Tc₇Ge (P-6m2, No. 187) by DFT (r2SCAN) => unit cell volume 113.4 Å³, number of formula units Z 1
potassium metasilicate (P2₁/c, No. 14) by r2SCAN+D4 => unit cell volume 1189 Å³, number of formula units Z 12